a dielectric-dependent hybrid+SOC predicts that K0.5Ag0.5NbO3/LaAlO3, coherently strained to (001)-oriented NdGaO3 (remark: this method failed a lab check: barrier for electrons) has a conduction band lineup (LaAlO3 measured from K0.5Ag0.5NbO3) of 2.391 eV.